First-principles data

DFT-r2SCAN predicts that CuZr2 (space group No. 139) has a C_v(50 K) of 27.9 J/(mol K), a C_v(100 K) of 54.3 J/(mol K), a C_v(200 K) of 68.7 J/(mol K), a C_v(298 K) of 72.0 J/(mol K), a C_v(600 K) of 74.1 J/(mol K) and a C_v(1000 K) of 74.7 J/(mol K).
PBEsol+DMFT predicts that NaCoCa2N (space group No. 123) has a Sommerfeld coefficient γ of 9.955 mJ/(mol K²).
DFT-r2SCAN gives ZnSeO3 (space group Pnma) a lattice vibrational entropy at 50 K of 7.5 J/(mol K), a lattice vibrational entropy at 100 K of 28.5 J/(mol K), a lattice vibrational entropy at 200 K of 72.0 J/(mol K), a lattice vibrational entropy at 298 K of 107.5 J/(mol K), a lattice vibrational entropy at 600 K of 183.0 J/(mol K) and a lattice vibrational entropy at 1000 K of 244.0 J/(mol K). In the lab, ZnSeO3 (phase not stated) shows a standard entropy of 23.5 cal/(mol K) (298 K).
DFT-r2SCAN predicts that Co2Sm3Ge4 (space group No. 12) has an energy above hull (E_hull) of 27 meV/atom, a density of states at the Fermi level of 0.46 per eV per atom, a bare Sommerfeld coefficient of 9.81 mJ/(mol K²), a D_calc of 8.04 g/cm^3 and a net magnetic moment excluding 4f moments of 0.00 μB per formula unit.
r2SCAN, harmonic, at constant volume predicts that HgMg2Te3 (space group No. 9) has a C_V(298 K) from r2SCAN harmonic phonons of 142.8 J/(mol K).
DFT-r2SCAN predicts that CsAsOF4 (space group No. 14) has a C_v(50 K) of 44.1 J/(mol K), a C_v(100 K) of 71.4 J/(mol K), a C_v(200 K) of 112.7 J/(mol K), a C_v(298 K) of 137.2 J/(mol K), a C_v(600 K) of 163.1 J/(mol K) and a C_v(1000 K) of 170.1 J/(mol K).
DFT-r2SCAN gives FeMoSb (space group No. 216) an energy above hull (E_hull) of 229 meV/atom, an E_coh per atom of 4.05 eV per atom, a density of states at the Fermi level of 0.77 per eV per atom, a bare Sommerfeld coefficient of 5.43 mJ/(mol K²), a D_calc of 9.05 g/cm^3 and a formation energy with SOC of 0.232 eV per atom.
DFT-r2SCAN predicts that Al8PtPd3 (space group No. 221) has an average linear CTE at 300 K of 9.005 ppm/K, a Grüneisen constant γ at 300 K of 1.535, a heat capacity at constant pressure (300 K) of 279.5 J/(mol K) and an entropy at 298.15 K of 344.5 J/(mol K).